Computed values

- ordered Ge0.25Si0.75O2 (space group #71), Bi_Si (site 1 of 2), 1/9 substitution: PBEsol+D3(BJ) (remark: doubtful) calculated widest gap in the density of states around EF 0.928 eV
- Ge3Si3N8 (space group P-6): LDA calculated widest gap in the density of states around EF 2.963 eV, calculated ε(lowest unoccupied) − ε(highest occupied) 2.963 eV